{"compound": "BaLaMgTaO6", "space_group": "F-43m", "method": "r2SCAN+SOC", "spin splitting ΔE_VB [meV]": 0.00, "conduction-band spin splitting [meV]": 0.00, "CB spin-splitting coefficient α [eV Å]": 0.05}
{"compound": "RbScGeS4", "space_group": "P21/m", "method": "r2SCAN+SOC", "spin splitting ΔE_VB [meV]": 0.00, "spin-splitting coefficient α_VB [eV Å]": 0.00, "conduction-band spin splitting [meV]": 0.00, "CB spin-splitting coefficient α [eV Å]": 0.00}
{"compound": "PdF2", "space_group": "Pbca", "method": "r2SCAN+SOC", "spin splitting ΔE_VB [meV]": 0.00, "spin-splitting coefficient α_VB [eV Å]": 0.00, "conduction-band spin splitting [meV]": 0.00, "CB spin-splitting coefficient α [eV Å]": 0.00}
{"compound": "Rb2Ga2Sb2Se", "space_group": "C2/m", "method": "r2SCAN+SOC", "spin splitting ΔE_VB [meV]": 0.00, "spin-splitting coefficient α_VB [eV Å]": 0.00, "conduction-band spin splitting [meV]": 0.00, "CB spin-splitting coefficient α [eV Å]": 0.00}
{"compound": "Cs4PbCd3Cl12", "space_group": "Im-3m", "method": "r2SCAN+SOC", "spin splitting ΔE_VB [meV]": 0.00, "spin-splitting coefficient α_VB [eV Å]": 0.00, "conduction-band spin splitting [meV]": 0.00, "CB spin-splitting coefficient α [eV Å]": 0.00}
{"compound": "Ag3In2(PO4)3", "space_group": "C2/c", "method": "r2SCAN+SOC", "spin splitting ΔE_VB [meV]": 0.00, "spin-splitting coefficient α_VB [eV Å]": 0.00, "conduction-band spin splitting [meV]": 0.00, "CB spin-splitting coefficient α [eV Å]": 0.00}
{"compound": "Sr2MoO5", "space_group": "C2/m", "method": "r2SCAN+SOC", "spin splitting ΔE_VB [meV]": 0.00, "spin-splitting coefficient α_VB [eV Å]": 0.00, "conduction-band spin splitting [meV]": 0.00, "CB spin-splitting coefficient α [eV Å]": 0.00}
{"compound": "SiO2", "space_group": "P6522", "method": "r2SCAN+SOC", "spin splitting ΔE_VB [meV]": 5, "conduction-band spin splitting [meV]": 0.00}
{"compound": "SrAuSbTe3", "space_group": "P21/m", "method": "r2SCAN+SOC", "spin splitting ΔE_VB [meV]": 0.00, "spin-splitting coefficient α_VB [eV Å]": 0.00, "conduction-band spin splitting [meV]": 0.00, "CB spin-splitting coefficient α [eV Å]": 0.00}
{"compound": "C6H5N5", "space_group": "P-1", "method": "r2SCAN+SOC", "spin splitting ΔE_VB [meV]": 0.00, "spin-splitting coefficient α_VB [eV Å]": 0.00, "conduction-band spin splitting [meV]": 0.00, "CB spin-splitting coefficient α [eV Å]": 0.00}
{"compound": "C22H18CdN8O8", "space_group": "P-1", "method": "r2SCAN+SOC", "spin splitting ΔE_VB [meV]": 0.00, "spin-splitting coefficient α_VB [eV Å]": 0.00, "conduction-band spin splitting [meV]": 0.00, "CB spin-splitting coefficient α [eV Å]": 0.00}
{"compound": "In2O3", "space_group": "P63/mmc", "method": "r2SCAN+SOC", "spin splitting ΔE_VB [meV]": 0.00, "spin-splitting coefficient α_VB [eV Å]": 0.00, "conduction-band spin splitting [meV]": 0.00, "CB spin-splitting coefficient α [eV Å]": 0.00}
{"compound": "Sr6AsP2N", "space_group": "P21/c", "method": "r2SCAN+SOC", "spin splitting ΔE_VB [meV]": 0.00, "spin-splitting coefficient α_VB [eV Å]": 0.00, "conduction-band spin splitting [meV]": 0.00, "CB spin-splitting coefficient α [eV Å]": 0.00}
{"compound": "Al4GeS7", "space_group": "Pmn21", "method": "r2SCAN+SOC", "spin splitting ΔE_VB [meV]": 1, "conduction-band spin splitting [meV]": 0.00}
{"compound": "Cs2RbYF6", "space_group": "Fm-3m", "method": "r2SCAN+SOC", "spin splitting ΔE_VB [meV]": 0.00, "spin-splitting coefficient α_VB [eV Å]": 0.00, "conduction-band spin splitting [meV]": 0.00, "CB spin-splitting coefficient α [eV Å]": 0.00}
{"compound": "KBe2B2O4(BO3)", "space_group": "Pmn21", "method": "r2SCAN+SOC", "spin splitting ΔE_VB [meV]": 3, "conduction-band spin splitting [meV]": 0.00}
{"compound": "Na2Mg(SeO4)2·2H2O", "space_group": "P-1", "method": "r2SCAN+SOC", "spin splitting ΔE_VB [meV]": 0.00, "spin-splitting coefficient α_VB [eV Å]": 0.00, "conduction-band spin splitting [meV]": 0.00, "CB spin-splitting coefficient α [eV Å]": 0.00}
{"compound": "NiAs-type BeSe", "method": "r2SCAN+SOC", "spin splitting ΔE_VB [meV]": 0.00, "spin-splitting coefficient α_VB [eV Å]": 0.00, "conduction-band spin splitting [meV]": 0.00, "CB spin-splitting coefficient α [eV Å]": 0.00}
{"compound": "PbMgCdCl6", "space_group": "P-31c", "method": "r2SCAN+SOC", "spin splitting ΔE_VB [meV]": 0.00, "spin-splitting coefficient α_VB [eV Å]": 0.00, "conduction-band spin splitting [meV]": 0.00, "CB spin-splitting coefficient α [eV Å]": 0.00}
{"compound": "C10H16ClNO", "space_group": "P21", "method": "r2SCAN+SOC", "spin splitting ΔE_VB [meV]": 0.00, "conduction-band spin splitting [meV]": 0.00}
{"compound": "C7H13Cl2Mo2NO6", "space_group": "P-1", "method": "r2SCAN+SOC", "spin splitting ΔE_VB [meV]": 0.00, "spin-splitting coefficient α_VB [eV Å]": 0.00, "conduction-band spin splitting [meV]": 0.00, "CB spin-splitting coefficient α [eV Å]": 0.00}
{"compound": "NaVCl2F4", "space_group": "C2/m", "method": "r2SCAN+SOC", "spin splitting ΔE_VB [meV]": 0.00, "spin-splitting coefficient α_VB [eV Å]": 0.00, "conduction-band spin splitting [meV]": 0.00, "CB spin-splitting coefficient α [eV Å]": 0.00}
{"compound": "Li4Ba3As4", "space_group": "Immm", "method": "r2SCAN+SOC", "spin splitting ΔE_VB [meV]": 0.00, "spin-splitting coefficient α_VB [eV Å]": 0.00, "conduction-band spin splitting [meV]": 0.00, "CB spin-splitting coefficient α [eV Å]": 0.00}
{"compound": "Tl2O", "space_group": "R-3m", "method": "r2SCAN+SOC", "spin splitting ΔE_VB [meV]": 0.00, "spin-splitting coefficient α_VB [eV Å]": 0.00, "conduction-band spin splitting [meV]": 0.00, "CB spin-splitting coefficient α [eV Å]": 0.00}